Q: What does r²SCAN give for BiSc(BO₃)₂ [R3̄]?
A: The field gradient Vzz (O) is -5.84 ×10²¹ V/m², the field gradient's asymmetry (O) is 0.69, the quadrupole coupling size (O) is 3.62 MHz and the highest NQR line (O) is 1.01 MHz.

Q: What does r²SCAN give for SrMgIn₃ [I4̄m2]?
A: The field gradient Vzz (Sr) is 2.30 ×10²¹ V/m², the field gradient's asymmetry (Sr) is 0.00, the quadrupole coupling size (Sr) is 17.0 MHz, the highest NQR line (Sr) is 2.83 MHz, the field gradient Vzz (Mg) is -1.12 ×10²¹ V/m² and the field gradient's asymmetry (Mg) is 0.00.

Task: estimate the r²SCAN result for GdOs2CP [Cmcm].
Answer: field gradient Vzz (Gd) 6.97 ×10²¹ V/m², field gradient's asymmetry (Gd) 0.02, quadrupole coupling size (Gd) 214 MHz, highest NQR line (Gd) 107 MHz, field gradient Vzz (C) -3.51 ×10²¹ V/m² and field gradient's asymmetry (C) 0.28

Q: What does r2SCAN+rVV10 give for CdC₁₀N₂H₈I₂ [Cmmm]?
A: The field gradient Vzz (N) is -6.73 ×10²¹ V/m², the field gradient's asymmetry (N) is 0.22, the quadrupole coupling size (N) is 3.33 MHz, the highest NQR line (N) is 2.68 MHz, the field gradient Vzz (Cd) is -8.98 ×10²¹ V/m² and the field gradient's asymmetry (Cd) is 0.11.

Q: What does r²SCAN give for Co2PtSe4 [Fd-3m]?
A: The field gradient Vzz (Co) is -1.77 ×10²¹ V/m², the field gradient's asymmetry (Co) is 0.00, the quadrupole coupling size (Co) is 18.0 MHz, the highest NQR line (Co) is 3.86 MHz, the field gradient Vzz (Pt) is 0.00 ×10²¹ V/m² and the field gradient Vzz (Se) is 10.1 ×10²¹ V/m².

Q: What does r2SCAN+U give for CaNi₂O₄ [Pnma]?
A: The field gradient Vzz (Ca) is -1.59 ×10²¹ V/m², the field gradient's asymmetry (Ca) is 0.83, the quadrupole coupling size (Ca) is 1.57 MHz and the highest NQR line (Ca) is 0.312 MHz.

Task: estimate the r2SCAN+rVV10 result for C13H12ClN3O3S [P-1].
Answer: field gradient Vzz (S) 5.39 ×10²¹ V/m², field gradient's asymmetry (S) 0.32, quadrupole coupling size (S) 9.05 MHz, highest NQR line (S) 4.60 MHz, field gradient Vzz (Cl) 35.5 ×10²¹ V/m² and field gradient's asymmetry (Cl) 0.07

Q: What does r²SCAN give for Sr₂Cu₃SnGe₄ [P4̄m2]?
A: The field gradient Vzz (Sr) is 2.54 ×10²¹ V/m², the field gradient's asymmetry (Sr) is 0.77, the quadrupole coupling size (Sr) is 18.7 MHz, the highest NQR line (Sr) is 2.97 MHz, the field gradient Vzz (Sn) is -8.52 ×10²¹ V/m² and the field gradient's asymmetry (Sn) is 0.00.

Q: What does r²SCAN give for Yb₄Os₇Ge₆ [Im3̄m]?
A: The field gradient Vzz (Ge) is -0.78 ×10²¹ V/m², the quadrupole coupling size (Ge) is 3.71 MHz and the highest NQR line (Ge) is 0.617 MHz.

Q: What does r²SCAN give for GdPb₃ [Pm3̄m]?
A: The field gradient Vzz (Pb) is 37.3 ×10²¹ V/m² and the field gradient's asymmetry (Pb) is 0.00.

Q: What does r2SCAN+rVV10 give for Y₅Si₂Te₂ [Cmce]?
A: The field gradient Vzz (Si) is 2.45 ×10²¹ V/m², the field gradient's asymmetry (Si) is 0.08, the field gradient Vzz (Te) is -1.85 ×10²¹ V/m² and the field gradient's asymmetry (Te) is 0.73.

Task: estimate the r2SCAN+rVV10 result for Sr₈ON₄ [F4̄3m].
Answer: field gradient Vzz (O) 0.00 ×10²¹ V/m², field gradient Vzz (N) -1.17 ×10²¹ V/m², field gradient's asymmetry (N) 0.00, quadrupole coupling size (N) 0.579 MHz and highest NQR line (N) 0.434 MHz

Task: estimate the r²SCAN result for BaLa2TeO7 [P21/c].
Answer: field gradient Vzz (Ba) -9.35 ×10²¹ V/m², field gradient's asymmetry (Ba) 0.67, quadrupole coupling size (Ba) 53.3 MHz, highest NQR line (Ba) 28.6 MHz, field gradient Vzz (Te) -3.42 ×10²¹ V/m² and field gradient's asymmetry (Te) 0.21

Q: What does r2SCAN+U give for CsMnSn3O8 [P1]?
A: The field gradient Vzz (Cs) is 6.02 ×10²¹ V/m², the field gradient's asymmetry (Cs) is 0.74, the quadrupole coupling size (Cs) is 0.499 MHz, the highest NQR line (Cs) is 0.101 MHz, the field gradient Vzz (Mn) is -2.44 ×10²¹ V/m² and the field gradient's asymmetry (Mn) is 0.85.

Task: estimate the r²SCAN result for ordered Sc₃SbTe₁.₅Se₀.₅ [C2/m].
Answer: field gradient Vzz (Sb) 1.47 ×10²¹ V/m², field gradient's asymmetry (Sb) 0.23, quadrupole coupling size (Sb) 19.4 MHz, highest NQR line (Sb) 5.75 MHz, field gradient Vzz (Se) 2.52 ×10²¹ V/m² and field gradient's asymmetry (Se) 0.81

Task: estimate the r²SCAN result for La2RuInC [P4/mmm].
Answer: field gradient Vzz (C) -3.82 ×10²¹ V/m² and field gradient's asymmetry (C) 0.00